Calculated properties

| crystal | symmetry | functional | remark | result |
|---|---|---|---|---|
| SrYCuTe₂Se | Cmcm | r2SCAN+rVV10 | - | frequency of the highest phonon mode 214 cm^-1; highest longitudinal-optic mode frequency at the Brillouin zone centre 214 cm^-1; first moment of the normalized phonon density of states 114 cm^-1; Debye characteristic temperature from the first moment of the phonon spectrum 219 K; widest phononic band gap 0 cm^-1; energy of zero-point lattice vibrations 21.3 meV/atom |
| Ag₂HgSiSeS₃ | Cm | DFT-r2SCAN | - | frequency of the highest phonon mode 522 cm^-1; highest longitudinal-optic mode frequency at the Brillouin zone centre 522 cm^-1; first moment of the normalized phonon density of states 183 cm^-1; Debye characteristic temperature from the first moment of the phonon spectrum 351 K; widest phononic band gap 91 cm^-1; energy of zero-point lattice vibrations 34.0 meV/atom |
| Na₂Si₂S₅ | Cmcm | DFT-r2SCAN | - | frequency of the highest phonon mode 631 cm^-1; first moment of the normalized phonon density of states 250 cm^-1; Debye characteristic temperature from the first moment of the phonon spectrum 479 K; widest phononic band gap 99 cm^-1; energy of zero-point lattice vibrations 46.4 meV/atom; constant-volume specific heat (Cv, 298 K) 0.733 kJ/(kg K) |
| ordered Mg₀.₅Zn₀.₅Se | Pmn2₁ | r2SCAN+rVV10 | - | frequency of the highest phonon mode 338 cm^-1; highest longitudinal-optic mode frequency at the Brillouin zone centre 338 cm^-1; first moment of the normalized phonon density of states 173 cm^-1; Debye characteristic temperature from the first moment of the phonon spectrum 333 K; widest phononic band gap 55 cm^-1; energy of zero-point lattice vibrations 32.3 meV/atom |
| Ca₂Bi | I4/mmm | r2SCAN+rVV10 | may be too low, without LO-TO splitting | frequency of the highest phonon mode 241 cm^-1 |
| orthorhombic FeAlO₃ | - | r2SCAN+U | - | frequency of the highest phonon mode 847 cm^-1; highest longitudinal-optic mode frequency at the Brillouin zone centre 837 cm^-1; first moment of the normalized phonon density of states 430 cm^-1; Debye characteristic temperature from the first moment of the phonon spectrum 825 K; widest phononic band gap 0 cm^-1; energy of zero-point lattice vibrations 80.0 meV/atom |
| ordered In₀.₂₅Ga₁.₇₅O₃ | P1̄ | DFT-r2SCAN | - | frequency of the highest phonon mode 797 cm^-1; highest longitudinal-optic mode frequency at the Brillouin zone centre 786 cm^-1; first moment of the normalized phonon density of states 385 cm^-1; Debye characteristic temperature from the first moment of the phonon spectrum 738 K; widest phononic band gap 0 cm^-1; energy of zero-point lattice vibrations 71.5 meV/atom |
| InI | Cmcm | r2SCAN+rVV10 | - | frequency of the highest phonon mode 110 cm^-1; highest longitudinal-optic mode frequency at the Brillouin zone centre 110 cm^-1; first moment of the normalized phonon density of states 56 cm^-1; Debye characteristic temperature from the first moment of the phonon spectrum 108 K; widest phononic band gap 0 cm^-1; energy of zero-point lattice vibrations 10.4 meV/atom |
| tetragonal V₂O(PO₄) | - | r2SCAN+U | has imaginary modes; may be too low, without LO-TO splitting | frequency of the highest phonon mode 1087 cm^-1 |
| AgMnAs2O7 | C2 | r2SCAN+U | has imaginary modes; may be too low, without LO-TO splitting | frequency of the highest phonon mode 913 cm^-1 |
| Sn₂TeAt₂ | R3̄m | r2SCAN+rVV10 | - | frequency of the highest phonon mode 139 cm^-1; highest longitudinal-optic mode frequency at the Brillouin zone centre 137 cm^-1; first moment of the normalized phonon density of states 68 cm^-1; Debye characteristic temperature from the first moment of the phonon spectrum 130 K; widest phononic band gap 0 cm^-1; energy of zero-point lattice vibrations 12.6 meV/atom |
| NiGeSbO₆ | P3̄1c | r2SCAN+U | may be too low, without LO-TO splitting | frequency of the highest phonon mode 727 cm^-1 |
| La₂O(CN₂)₂ | C2/c | DFT-r2SCAN | - | frequency of the highest phonon mode 2119 cm^-1; highest longitudinal-optic mode frequency at the Brillouin zone centre 2119 cm^-1; first moment of the normalized phonon density of states 504 cm^-1; Debye characteristic temperature from the first moment of the phonon spectrum 966 K; widest phononic band gap 719 cm^-1; energy of zero-point lattice vibrations 93.7 meV/atom |
| CuZnCoF₆ | C2/c | r2SCAN+U | - | frequency of the highest phonon mode 523 cm^-1; highest longitudinal-optic mode frequency at the Brillouin zone centre 523 cm^-1; first moment of the normalized phonon density of states 264 cm^-1; Debye characteristic temperature from the first moment of the phonon spectrum 506 K; widest phononic band gap 0 cm^-1; energy of zero-point lattice vibrations 49.0 meV/atom |
| BaPtGeO₆ | P312 | DFT-r2SCAN | may be too low, without LO-TO splitting | frequency of the highest phonon mode 686 cm^-1 |
| MgV4S8 | F-43m | DFT-r2SCAN | - | frequency of the highest phonon mode 431 cm^-1; first moment of the normalized phonon density of states 252 cm^-1; Debye characteristic temperature from the first moment of the phonon spectrum 483 K; widest phononic band gap 26 cm^-1; energy of zero-point lattice vibrations 46.8 meV/atom; constant-volume specific heat (Cv, 298 K) 0.585 kJ/(kg K) |
| Sr₂Zn₂Sb₂O | P6₃/mmc | DFT-r2SCAN | - | frequency of the highest phonon mode 560 cm^-1; first moment of the normalized phonon density of states 152 cm^-1; Debye characteristic temperature from the first moment of the phonon spectrum 291 K; widest phononic band gap 170 cm^-1; energy of zero-point lattice vibrations 28.2 meV/atom; constant-volume specific heat (Cv, 298 K) 0.292 kJ/(kg K) |
| Mg₃Si₄O₁₀(OH)₂ | P1̄ | r2SCAN+rVV10 | - | frequency of the highest phonon mode 3823 cm^-1; highest longitudinal-optic mode frequency at the Brillouin zone centre 3823 cm^-1; first moment of the normalized phonon density of states 620 cm^-1; Debye characteristic temperature from the first moment of the phonon spectrum 1189 K; widest phononic band gap 2661 cm^-1; energy of zero-point lattice vibrations 115.3 meV/atom |
| C₈H₁₀N₂ | P2₁/c | r2SCAN+rVV10 | - | frequency of the highest phonon mode 3092 cm^-1; first moment of the normalized phonon density of states 1233 cm^-1; Debye characteristic temperature from the first moment of the phonon spectrum 2365 K; widest phononic band gap 788 cm^-1; energy of zero-point lattice vibrations 229.3 meV/atom; constant-volume specific heat (Cv, 298 K) 1.25 kJ/(kg K) |
| monoclinic Ba₂BiSbO₆ | - | DFT-r2SCAN | - | frequency of the highest phonon mode 688 cm^-1; first moment of the normalized phonon density of states 258 cm^-1; Debye characteristic temperature from the first moment of the phonon spectrum 495 K; widest phononic band gap 54 cm^-1; energy of zero-point lattice vibrations 47.9 meV/atom; constant-volume specific heat (Cv, 298 K) 0.303 kJ/(kg K) |
| BiMgIrO6 | P-31c | DFT-r2SCAN | - | frequency of the highest phonon mode 679 cm^-1; first moment of the normalized phonon density of states 355 cm^-1; Debye characteristic temperature from the first moment of the phonon spectrum 682 K; widest phononic band gap 52 cm^-1; energy of zero-point lattice vibrations 66.1 meV/atom; constant-volume specific heat (Cv, 298 K) 0.330 kJ/(kg K) |
| Cs₂Pd₃S₄ | Fmmm | r2SCAN+rVV10 | - | frequency of the highest phonon mode 359 cm^-1; first moment of the normalized phonon density of states 176 cm^-1; Debye characteristic temperature from the first moment of the phonon spectrum 339 K; widest phononic band gap 47 cm^-1; energy of zero-point lattice vibrations 32.8 meV/atom; constant-volume specific heat (Cv, 298 K) 0.291 kJ/(kg K) |
| Ho₃ScO₆ | R3̄ | DFT-r2SCAN | - | frequency of the highest phonon mode 663 cm^-1; highest longitudinal-optic mode frequency at the Brillouin zone centre 648 cm^-1; first moment of the normalized phonon density of states 326 cm^-1; Debye characteristic temperature from the first moment of the phonon spectrum 626 K; widest phononic band gap 29 cm^-1; energy of zero-point lattice vibrations 60.7 meV/atom |
| NaCl-type HoSe | - | DFT-r2SCAN | - | frequency of the highest phonon mode 191 cm^-1; first moment of the normalized phonon density of states 124 cm^-1; Debye characteristic temperature from the first moment of the phonon spectrum 238 K; widest phononic band gap 75 cm^-1; energy of zero-point lattice vibrations 23.1 meV/atom; constant-volume specific heat (Cv, 298 K) 0.197 kJ/(kg K) |